First-principles data

* AsCoHf in Pnma, no. 62: r²SCAN modulus of elasticity in shear 101 GPa, E 257 GPa, Poisson's ratio (μ) 0.28, ρ_calc 11.8 g/cm^3, bulk modulus 194 GPa, universal anisotropy index (5G_V/GR + KV/KR − 6) 0.12